Computed values

Q: What does r2SCAN meta-GGA give for rhombohedral Sc₄RhZn₂Al in R3̄m?
A: The energy above the ground-state hull is 10 meV atom⁻¹, the cohesive energy (E_coh) is 4.10 eV/atom, the total density of states (TDOS) at E_F is 0.54 per eV per atom, the Sommerfeld parameter γ from the bare DOS at E_F is 10.24 mJ/(mol K²) and the crystallographic density D_x is 5.03 g cm⁻³.

Task: estimate the harmonic phonons (r2SCAN+U, with PBEsol+U's Born charges) result for tetragonal K₂FeGeO₄ in I4̄.
Answer: C_V at 298 K (harmonic, r²SCAN+U) 162.4 J/(mol K)

Q: What does PBEsol+DMFT give for V5Ru4Pt in P4/mmm?
A: The γ is 72.08 mJ/(mol K²).

Q: What does PBEsol+DMFT give for orthorhombic YRhNiIn in Imm2?
A: The γ is 9.500 mJ/(mol K²).

Task: estimate the PBEsol+DMFT result for monoclinic ScBiRu₂O₆ in C2/m.
Answer: γ 20.74 mJ/(mol K²)

Task: estimate the r2SCAN meta-GGA result for orthorhombic NbRuRhPt in Pmmm.
Answer: energy above the ground-state hull 0.0 meV atom⁻¹, cohesive energy (E_coh) 6.52 eV/atom, total density of states (TDOS) at E_F 0.46 per eV per atom, Sommerfeld parameter γ from the bare DOS at E_F 4.36 mJ/(mol K²), crystallographic density D_x 13.83 g cm⁻³ and heat of formation with spin-orbit effects included -0.553 eV/atom

Q: What does r2SCAN+rVV10 give for amorphous Hf89Al11 oxynitride with 43% N (remark: a learned potential made the glass)?
A: The vibrational entropy at 300 K is 2.42 k_B per atom and the ZPE is 69.8 meV atom⁻¹.

Q: What does r2SCAN meta-GGA give for orthorhombic NiBiAs in Pmn2₁?
A: The energy above the ground-state hull is 93 meV atom⁻¹, the cohesive energy (E_coh) is 3.38 eV/atom, the total density of states (TDOS) at E_F is 0.47 per eV per atom, the Sommerfeld parameter γ from the bare DOS at E_F is 3.33 mJ/(mol K²), the crystallographic density D_x is 9.54 g cm⁻³ and the heat of formation with spin-orbit effects included is -0.079 eV/atom.

Task: estimate the PBEsol+DMFT result for orthorhombic CoNi₇B₄ in Amm2 (-1% uniaxial strain parallel to [001]).
Answer: γ 27.14 mJ/(mol K²)

Q: What does PBEsol+DMFT give for the tetragonal Na₃CrO₄ (100) surface in I4̄2m (slab thickness = 12.5 Å) (remark: doubtful: the result may have an error that comes from the set-up or the analysis)?
A: The γ is 50.896 mJ/(mol K²).

Q: What does r2SCAN+rVV10, harmonic give for monazite-type CaSeO₄?
A: The r2SCAN first phonon gap ω_top/ω_bottom (no gap = 1) is 1.05, the phonon zero-point energy computed with the r2SCAN functional is 72.5 meV atom⁻¹, the S_vib(298 K, r2SCAN) is 123.0 J/(mol K) and the volumetric C_V at 298 K from vdW-corrected r²SCAN harmonic phonons is 2.365 MJ/(m³·K).

Q: What does r2SCAN+rVV10 give for amorphous La59Hf29Al12 oxide (remark: a learned potential made the glass)?
A: The vibrational entropy at 300 K is 2.80 k_B per atom and the ZPE is 58.8 meV atom⁻¹.

Q: What does r2SCAN+rVV10 give for monoclinic Y₆Ge₂AsTe₃ in C2/m?
A: The energy above the ground-state hull is 0.0 meV atom⁻¹, the cohesive energy (E_coh) is 5.29 eV/atom, the total density of states (TDOS) at E_F is 0.19 per eV per atom, the Sommerfeld parameter γ from the bare DOS at E_F is 5.5 mJ/(mol K²), the crystallographic density D_x is 5.79 g cm⁻³ and the heat of formation with spin-orbit effects included is -1.560 eV/atom.

Q: What does a learned potential, harmonic, on a structure that the potential relaxed and DFT didn't give for triclinic FeSb₃C₈N₈H₂₀F₂₄ in P1?
A: The upper-to-lower edge frequency ratio of the lowest phonon band gap (machine-learning potential, 1 if no gap) is 1.03, the zero-point energy from a machine-learned potential is 162.1 meV atom⁻¹ and the S_vib (298 K, MLIP) is 1158 J/(mol K).

Task: estimate the r2SCAN+rVV10 result for SrYbCd2Bi4 in I4mm.
Answer: energy above the ground-state hull 5 meV atom⁻¹, cohesive energy (E_coh) 2.67 eV/atom, total density of states (TDOS) at E_F 0.32 per eV per atom, Sommerfeld parameter γ from the bare DOS at E_F 6.00 mJ/(mol K²), crystallographic density D_x 9.35 g cm⁻³ and heat of formation with spin-orbit effects included -0.523 eV/atom

Task: estimate the PBEsol+DMFT result for orthorhombic Cu₂CoS₃ in Pmmn (-0.5% uniaxial strain parallel to [001]).
Answer: γ 6.840 mJ/(mol K²)